DFT results

Ag3PdSc4 [P4/mmm, No. 123] | DFT (r2SCAN) | energy above the convex hull 3 meV atom⁻¹ | atomisation energy per atom 4.03 eV per atom | density of states at the Fermi energy 0.68 per eV per atom | γ_band 12.80 mJ/(mol K²) | D_calc 6.53 g/cm3
As2MoTi [P-3m1, No. 164] | DFT (r2SCAN) | energy above the convex hull 81 meV atom⁻¹ | atomisation energy per atom 4.62 eV per atom | density of states at the Fermi energy 0.46 per eV per atom | γ_band 4.36 mJ/(mol K²) | D_calc 7.40 g/cm3
Cu4RuSc [F-43m, No. 216] | DFT (r2SCAN) | energy above the convex hull 86 meV atom⁻¹ | atomisation energy per atom 4.42 eV per atom | density of states at the Fermi energy 0.62 per eV per atom | γ_band 8.70 mJ/(mol K²) | D_calc 8.42 g/cm3
CuLa2N [Cmcm, No. 63] | DFT (r2SCAN) | energy above the convex hull 73 meV atom⁻¹ | atomisation energy per atom 4.92 eV per atom | density of states at the Fermi energy 0.48 per eV per atom | γ_band 4.52 mJ/(mol K²) | D_calc 6.89 g/cm3
CaLa2Te6Y3 [C2/m, No. 12] | r2SCAN+rVV10 | energy above the convex hull 17 meV atom⁻¹ | atomisation energy per atom 4.93 eV per atom | density of states at the Fermi energy 0.56 per eV per atom | γ_band 16.0 mJ/(mol K²) | D_calc 6.04 g/cm3 | spin-orbit-corrected formation energy per atom -1.699 eV per atom
B4Pt5Sr2 [C2/m, No. 12] | DFT (r2SCAN) | energy above the convex hull 77 meV atom⁻¹ | atomisation energy per atom 5.78 eV per atom | density of states at the Fermi energy 0.22 per eV per atom | γ_band 5.6 mJ/(mol K²) | D_calc 11.65 g/cm3 | spin-orbit-corrected formation energy per atom -0.600 eV per atom
La4Co3O10 [P21/c] | r2SCAN+U | energy above the convex hull 0.0 meV atom⁻¹ | density of states at the Fermi energy 0.07 per eV per atom | γ_band 2.9 mJ/(mol K²) | D_calc 7.04 g/cm3
Co2La6Pt [P-31m, No. 162] | r2SCAN+rVV10 | energy above the convex hull 133 meV atom⁻¹ | atomisation energy per atom 4.81 eV per atom | density of states at the Fermi energy 0.91 per eV per atom | γ_band 19.26 mJ/(mol K²) | D_calc 6.57 g/cm3 | spin-orbit-corrected formation energy per atom -0.188 eV per atom
AlCrV6 [Amm2, No. 38] | DFT (r2SCAN) | energy above the convex hull 76 meV atom⁻¹ | atomisation energy per atom 4.45 eV per atom | density of states at the Fermi energy 1.19 per eV per atom | γ_band 22.40 mJ/(mol K²) | D_calc 6.04 g/cm3
F4HgYb [P4/mmm, No. 123] | DFT (r2SCAN) | energy above the convex hull 185 meV atom⁻¹ | atomisation energy per atom 4.02 eV per atom | density of states at the Fermi energy 0.96 per eV per atom | γ_band 13.56 mJ/(mol K²) | D_calc 8.50 g/cm3 | spin-orbit-corrected formation energy per atom -3.016 eV per atom
CSnTiZr [P63mc, No. 186] | DFT (r2SCAN) | energy above the convex hull 31 meV atom⁻¹ | atomisation energy per atom 6.12 eV per atom | density of states at the Fermi energy 0.43 per eV per atom | γ_band 4.00 mJ/(mol K²) | D_calc 6.80 g/cm3 | spin-orbit-corrected formation energy per atom -0.809 eV per atom
Ta4SiB [P4/mcc] | DFT (r2SCAN) | energy above the convex hull 13 meV atom⁻¹ | atomisation energy per atom 7.75 eV per atom | density of states at the Fermi energy 0.34 per eV per atom | γ_band 4.80 mJ/(mol K²) | D_calc 14.29 g/cm3 | spin-orbit-corrected formation energy per atom -0.651 eV per atom
MgAg2Ga [P4/mmm] | DFT (r2SCAN) | energy above the convex hull 42 meV atom⁻¹ | atomisation energy per atom 2.66 eV per atom | density of states at the Fermi energy 0.25 per eV per atom | γ_band 2.36 mJ/(mol K²) | D_calc 7.38 g/cm3
Cl4ORuTl [C2/m, No. 12] | r2SCAN+rVV10 | energy above the convex hull 45 meV atom⁻¹ | atomisation energy per atom 3.43 eV per atom | density of states at the Fermi energy 0.22 per eV per atom | γ_band 3.57 mJ/(mol K²) | D_calc 5.21 g/cm3 | spin-orbit-corrected formation energy per atom -0.959 eV per atom
Ag6Ga8Sn [R-3, No. 148] | DFT (r2SCAN) | energy above the convex hull 88 meV atom⁻¹ | atomisation energy per atom 2.80 eV per atom | density of states at the Fermi energy 0.36 per eV per atom | γ_band 12.9 mJ/(mol K²) | D_calc 7.98 g/cm3 | spin-orbit-corrected formation energy per atom 0.081 eV per atom
CaRh4Sb3Sr2 [P-4m2, No. 115] | DFT (r2SCAN) | energy above the convex hull 23 meV atom⁻¹ | atomisation energy per atom 4.29 eV per atom | density of states at the Fermi energy 0.65 per eV per atom | γ_band 15.4 mJ/(mol K²) | D_calc 7.37 g/cm3 | spin-orbit-corrected formation energy per atom -0.777 eV per atom